| Formula | Space group | Case | Theory | Remark | Formation energy with the Fermi level at midgap [eV] |
|---|---|---|---|---|---|
| Fe3Al2Si3 | #2 | In_Si, site 2i at 0.46 0.59 0.65, in the growth that favours it most | r2SCAN with HSE06 band edges | further charges may be stable | 1.44 |
| BeSiP2 | #122 | P_i, in the growth that favours it most | r2SCAN with HSE06 band edges | further charges may be stable | 3.88 |
| Bi2ZnZrO6 | #146 | V_O, site 9b at 0.1 0.73 0.28, in the growth that favours it most | r2SCAN with HSE06 band edges | further charges may be stable | 1.02 |
| valentinite (Sb2O3) | - | Mg_Sb, in the growth that favours it most | r2SCAN with HSE06 band edges | further charges may be stable | 1.23 |
| MgZnSe2 | #26 | Mg_Zn, in the growth that favours it most | r2SCAN+rVV10 with HSE06 band edges | - | -0.02 |
| TaRuAs | #216 | Si_As, in the growth that favours it most | r2SCAN with HSE06 band edges | - | 0.63 |
| Pr5Si2O8(SeO3)3F | #2 | Mg_Pr, site 2i at 0.31 0.92 0.14, in the growth that favours it most | r2SCAN with HSE06 band edges | - | 0.84 |
| defect chalcopyrite ZnGa2Te4 | I-4 | Te on Zn's site, in the growth that favours it most | r2SCAN+rVV10 with HSE06 band edges | - | 1.50 |
| Mg2In2Se5 | #164 | In_Mg, in the growth that favours it most | r2SCAN+rVV10 with HSE06 band edges | - | -0.56 |
| m-ZrO2 | - | Se_O, site 4e at 0.43 0.17 0.66, in the growth that favours it most | r2SCAN with HSE06 band edges | further charges may be stable | 3.06 |
| GaAlSb2 | #160 | Si_Ga, in the growth that favours it most | r2SCAN+rVV10 with HSE06 band edges | - | 0.75 |
| BaZn2O3 | #71 | Zn_Ba, in the growth that favours it most | r2SCAN with HSE06 band edges | further charges may be stable | 1.93 |
| MgHfN2 | #141 | Li_Mg, in the growth that favours it most | r2SCAN with HSE06 band edges | - | 1.00 |
| AgP15 | #2 | C_P, site 2i at 0.12 0.65 0.64, in the growth that favours it most | r2SCAN+rVV10 with HSE06 band edges | - | 2.03 |
| Zn3BeO4 | #31 | V_Be, in the growth that favours it most | r2SCAN with HSE06 band edges | - | 3.98 |
| yavapaiite-type BaGe(PO4)2 | - | V_Ge, in the growth that favours it most | r2SCAN with HSE06 band edges | - | 5.18 |